First-principles data

r²SCAN gives CoInNi4 (space group Pm) an energy of formation of 0.1 eV per atom.
r²SCAN predicts that AlFeO₃ (space group Amm2) (remark: not the ground state; doubtful) has an energy of formation of -2.3 eV per atom.
r2SCAN+rVV10 gives C₁₀H₆Br₄Cl₂CoN₂ (space group P4̄b2) an energy of formation of -0.1 eV per atom.
r²SCAN predicts that Y4InSnN (space group Cmcm) has an energy of formation of -1.1 eV per atom.